Computed values

Gd0.75Ca0.25TiO3 (Pnma), configurationally random alloy by HSE06 hybrid DFT -> computed band gap Eg 1.28 eV
Rb2TbYS4 (P2/m) by r2SCAN+rVV10 (remark: 4f levels left out) -> computed lowest direct bandgap 2.61 eV
CrVS3 (P2_1/m) by r2SCAN meta-GGA -> Cr-projected mean phonon frequency 230 cm⁻¹, V-projected mean phonon frequency 219 cm⁻¹, S-projected mean phonon frequency 269 cm⁻¹
La3Au4In2 (C2/m) by r2SCAN meta-GGA -> L* value 78, color coordinate a* 0.00, CIE 1976 b* coordinate 8, C* (CIELAB color) 8
Ca2CdO3 (P-3m1) by MGGAC -> computed direct gap Eg,dir 3.491 eV
vacancy-ordered double perovskite rubidium hexabromotitanate(IV), (111) slab, terminated by RbBr3 over Ti, from the bulk band edges by HSE06 hybrid DFT -> surface electron affinity 4.14 eV
MnOs2O8 (P-1) by HSE06 hybrid DFT -> computed lowest direct bandgap 1.11 eV
La3SbS6 (Cmc2_1), Sb_S, 8b lattice site, (x, y, z) = (0.16, 0.24, 0.78), growth limit where this defect forms most easily by r2SCAN+rVV10 with HSE06 band edges (remark: further charges may be stable) -> defect formation energy at mid-gap 1.83 eV
film of Pm-3m LuMg(111) on P6_3/mmc Ru(0001) by r2SCAN+rVV10 -> work of separation (WoS) 3.71 J m⁻², d_min (film–substrate) 2.63 Å, work function of LuMg minus that of Ru -2.07 eV
Cs3NaRe6(CN)6S8 (Pmna) by r2SCAN meta-GGA -> conduction-band effective mass 12.00 mₑ
Ba2HfTe2S2 (I4/mmm) by r2SCAN+rVV10 -> Ba RMS displacement per axis at 298 K 0.108 Å, Hf RMS displacement per axis at 298 K 0.086 Å, Te RMS displacement per axis at 298 K 0.105 Å, S RMS displacement per axis at 298 K 0.105 Å
BiAsS3 (Pnma), (010) surface, 7.5 Å film by DFT-LDA -> surface energy per unit area 0.54 J m⁻²
Sc3ZnN (R-3c) by r2SCAN meta-GGA -> magnitude of the Zn quadrupole coupling constant 3.75 MHz, Zn NQR frequency ν_NQR (highest line) 1.13 MHz, principal component of the electric field gradient at the nitrogen site 0.17 ×10²¹ V/m², asymmetry parameter of the electric field gradient at N 0.00, magnitude of the N quadrupole coupling constant 0.084 MHz, N NQR frequency ν_NQR (highest line) 0.063 MHz
GaS2 (R3m), wavelength: 633, thickness: 10 by r2SCAN meta-GGA -> redness (a*) 10, CIELAB b* 7, C* 12, solar absorptance αs (flat surface) 73 %, light transmittance τv of a layer of thickness 10 nm under daylight illumination 87 %, photon-energy span of the hyperbolic band 0.64 eV
Y5Nb2O12 (C2/m) by r2SCAN meta-GGA -> principal component of the electric field gradient at the niobium site -6.46 ×10²¹ V/m², asymmetry parameter of the electric field gradient at Nb 0.23, magnitude of the Nb quadrupole coupling constant 50.0 MHz, Nb NQR frequency ν_NQR (highest line) 8.30 MHz
GaAlAs2 (P2/m) by r2SCAN meta-GGA -> lowest optical-branch frequency at the BZ center (negative for an imaginary mode) 58.45 cm⁻¹, directionally averaged lattice thermal conductivity κL at 300 K 28.13 W/m·K, average κL at 300 K (isotopically pure) 28.56 W/m·K [observed: Al0.5Ga0.5As (alloy, F-43m): thermal conductivity 11 W/(m K) (alloy)]
D022 TaNi3 (I4/mmm), biaxially strained by +2.4% in the (100) plane, cell otherwise fixed by r2SCAN+SOC -> computed band gap Eg 0.00 eV
Mg2AgAlTe4 (I-42m) by PET-OMAD-S (machine-learned potential) -> elastic stiffness c44 18.80 GPa, Poisson's ratio (Voigt–Reuss–Hill average) 0.337, polycrystalline P-wave velocity 3.608 km/s, vt (polycrystal) 1.787 km/s, Debye characteristic temperature from elastic data 188.8 K
SrFeOS (P21/m) by r2SCAN meta-GGA -> cell volume per atom 17.9 Å³ per atom
HfSnS4 (C2/c), sheet, 2 layers by HSE06+D3 -> cleavage energy 0.23 J m⁻²
AgAlSnTe4 (I-4) by r2SCAN+rVV10 -> cell volume per atom 33.0 Å³ per atom
SrMgPd2Zn2 (P-3m1) by r2SCAN meta-GGA -> Sr 4d PDOS at EF (states/eV/Sr atom) 0.58, Pd 4d PDOS at EF (states/eV/Pd atom) 0.13, Zn 3d PDOS at EF (states/eV/Zn atom) 0.006
La3Pt2Si4 (C2/m) by r2SCAN meta-GGA -> incompressibility 102 GPa
K9O2Br3F (P-3m1) by r2SCAN+rVV10 -> resistivity × MFP, worst axis 98.3 ×10⁻¹⁶ Ω m²